Calculated properties

Calculations on MgMnPt₂ [Pmmm, no. 47] with LDA yield a volume of 14.3 Å³ per atom. With WC, we obtain for ordered CdPbP₀.₅As₁.₅ [C2, no. 5] an energy of formation of 0.09 eV per atom. With r2SCAN+rVV10, we obtain for GeBr₂ [P2₁/c, no. 14] a theoretical least direct gap of 3.00 eV. With r2SCAN + spin-orbit coupling, we obtain for Ba₃Ga₂Sb₄ [C2/m, no. 12] (remark: The undoped crystal's own electrons and holes change the coefficient by 10 μV/K or more up to 10²⁰ per cm³ at 300 K, up to 10²¹ at 600 K and up to 10²¹ at 900 K, and the second set's often at heavier doping and lower temperature too. Those values, of which some even have their sign reversed, hang on the overlap, and on giving electrons and holes the same relaxation time. r2SCAN can close a real gap. HSE06 gives these bands no gap) a undoped conductivity over relaxation time (300 K) of 26 ×10¹⁸ per Ω m s, a undoped conductivity over relaxation time (600 K) of 29 ×10¹⁸ per Ω m s and a undoped conductivity over relaxation time (900 K) of 32 ×10¹⁸ per Ω m s. With r2SCAN+rVV10, we obtain for a (10-2) slab of C₆H₆CuN₈O₄ [P2₁/c, no. 14] (terminated by half a layer of H, with half a layer of H and CH beneath) an outer atoms move out from slab middle (H) of -0.03 Å. Calculations on Zr3S [I-4] with r2SCAN yield a mean Bader basin volume (Zr) of 19.1 Å³ and a mean Bader basin volume (S) of 20.7 Å³. With r2SCAN + spin-orbit coupling, we obtain for Cr₅B₂P [I4/mcm, no. 140] a spin magnetisation of 0.59 T. Calculations on CuSb3(PO4)6 [R3] with HSE06 yield a theoretical least direct gap of 3.00 eV and a theoretical band gap with spin-orbit coupling of 2.98 eV. Calculations on holes in Bi₂TeSe₂ [R3m, no. 160] with HSE06 + spin-orbit coupling yield a highest power factor over relaxation time (300 K) of 11 ×10¹⁰ W/(m K² s), a highest power factor over relaxation time (600 K) of 28 ×10¹⁰ W/(m K² s) and a highest power factor over relaxation time (900 K) of 54 ×10¹⁰ W/(m K² s). Calculations on a self-localized electron in P₂TeS₆ [R3, no. 146] with r2SCAN+rVV10 yield a trapping energy of 0.56 eV, a level below conduction band of 1.29 eV and a distortion energy of 0.73 eV. With r2SCAN, we obtain for Li3In2(PO4)3 [R-3] an elastic constant (C11) of 163 GPa, an elastic constant (C12) of 65.9 GPa, an elastic constant (C13) of 68.5 GPa, an elastic constant (C33) of 126 GPa, an elastic constant (C44) of 53.6 GPa and an elastic constant (C14) of -4.4 GPa. Calculations on CuZn₂Ga₈ [P4/mmm, no. 123] with r2SCAN (remark: elastically unstable) yield an elastic constant (C11) of 84.3 GPa, an elastic constant (C12) of 66.1 GPa, an elastic constant (C13) of 58.4 GPa, an elastic constant (C33) of 96.0 GPa, an elastic constant (C44) of -6.6 GPa and an elastic constant (C66) of 11.7 GPa. Calculations on Bi₈Se₉ [R-3m, no. 166] with HSE06 + spin-orbit coupling yield a undoped carriers of each sign (300 K) of 5.9e+19 per cm³, a undoped carriers of each sign (600 K) of 9.1e+19 per cm³ and a undoped carriers of each sign (900 K) of 1.3e+20 per cm³. With rVV10, we obtain for MgO₄ [P2/m, no. 10] an energy of formation of -0.88 eV per atom. Calculations on Al₂Si₄O₁₀(O₂) [P-1, no. 2] with r2SCAN+rVV10 yield an exfoliation energy of 15.7 meV/Å². Calculations on Mg₃NiO₄ [Cmmm, no. 65] with r2SCAN+U yield a highest mode slope of 4.0 cm-1/GPa, a highest mode Gruneisen parameter of 1.20, a least Gruneisen parameter of modes from 50 cm-1 of 1.01 and a bulk modulus of 178 GPa.